Computed values

We ran r²SCAN on trigonal BaMg$_2$Sb$_2$ [P$\bar{3}$m1, trigonal] and found that its conventional cell volume (5 atoms) is 162.8 Å³ and its volume per atom is 32.57 Å³. When tetragonal ordered Al$_{0.5}$Ga$_{0.5}$P [P$\bar{4}$m2, tetragonal] is calculated with GFN1-xTB (tight binding), the conventional cell volume is 87.79 Å³ and the number of atoms in the cell is 4. We ran GGA-PBEsol on monoclinic HfZr$_2$MoN$_4$ [C2/m, monoclinic] and found that its conventional cell volume is 179.4 Å³, its number of atoms in the cell is 16 and its volume per atom is 11.21 Å³. When rhombohedral Pb$_3$Si$_7$ [R3m, rhombohedral] is calculated with r²SCAN, the conventional cell volume (hexagonal axes, 30 atoms) is 766.9 Å³.